DFT results

dilithium cuprate (space group Immm) / DFT (r2SCAN) (remark: without LO-TO splitting) / highest-frequency Γ mode without LO–TO splitting: 631 1/cm
Na4P3 (space group Cmcm) / DFT (r2SCAN) (remark: without LO-TO splitting) / highest-frequency Γ mode without LO–TO splitting: 480 1/cm
Zn6Te5S (space group Cm), -1% biaxial strain in the (001) plane / rVV10 (remark: without LO-TO splitting) / highest-frequency Γ mode without LO–TO splitting: 265 1/cm
FeAuO4 (space group I41md) / r2SCAN+U (remark: without LO-TO splitting) / highest-frequency Γ mode without LO–TO splitting: 686 1/cm